Calculated properties

Crystal  Space group  experimental value  Theory  Result
orthorhombic Co$_{2}$CrS$_{4}$  No. 74  -  DFT (r2SCAN)  energy above hull 35 meV/atom; cohesive energy 4.24 eV/atom; density 4.35 g/cm³
monoclinic Sr$_{3}$GaSb$_{3}$  No. 14  density 4.92 g/cm³ (monoclinic, from X-ray cell)  r²SCAN+rVV10  energy above hull 0.0 meV/atom; cohesive energy 3.53 eV/atom; density 4.93 g/cm³; formation energy with spin-orbit coupling -1.066 eV/atom